Calculated properties

DD-r2SCANH with spin-orbit coupling predicts that layered antiperovskite Li7O2Br3 in I4/mmm has a theoretical bandgap energy of 7.58 eV.

a learned potential, on a structure that the potential relaxed and DFT didn't predicts that Li2Ti4N5 in P-3m1 has a MLIP-relaxed volume (no DFT relaxation) of 9.04 A^3/atom, a MLIP formation energy (MLIP-relaxed structure, no DFT relaxation) of -1.484 eV atom⁻¹ and a MLIP energy above competing phases (MLIP-relaxed structure, no DFT relaxation) of 27 meV/atom.